Simulation summary

- MoSeTe (space group R3m, No. 160): DFT (LDA) unit cell volume (hexagonal axes) 199.2 Å³, number of formula units Z 3
- dicobalt silicide (Co₂Si) (space group Fm3̄m, No. 225): MACE-MPA-0 (machine-learned potential) cell volume (Z = 4) 148.0 Å³, volume per atom 12.34 Å³
- thortveitite-type dicobalt diphosphate: DFT-PBEsol conventional cell volume 233.8 Å³, number of atoms in the cell 22
- thulium(III) phosphate (TmPO₄) (space group I4₁/amd, No. 141): r2SCAN0 volume of the conventional unit cell 271.4 Å³, number of formula units Z 4
- Ga₂AlSbN₂As₂ (space group P3m1, No. 156): WC unit-cell volume (Z = 1) 138.8 Å³
- Hf₂ZrTiCl₁₆ (space group P1, No. 1): rev-vdW-DF2 unit-cell volume 525.8 Å³, number of formula units Z 1, volume per atom 26.29 Å³
- Ga₄SiGeTe₂ (space group I4̄, No. 82): DFT-PBEsol unit cell volume (16 atoms) 413.9 Å³
- Pd2HfO6 (space group C2/m): DFT-r2SCAN unit cell volume (Z = 2) 213.1 Å³
- Zr₂GeSiO₈ (space group Pm, No. 6): DFT-PBEsol volume of the unit cell 127.9 Å³, number of formula units Z 1
- Zr3WSi2 (space group Fmm2): DFT-PBEsol unit-cell volume (Z = 4) 416.8 Å³
- Ni₂Ga₂Sn (space group P3̄m1, No. 164): DFT-r2SCAN unit cell volume 75.90 Å³, number of atoms in the cell 5
- SrAu₂O₄ (space group I4₁/a, No. 88): SevenNet-0 (machine-learned potential) volume of the unit cell (28 atoms) 411.5 Å³, volume per atom 14.70 Å³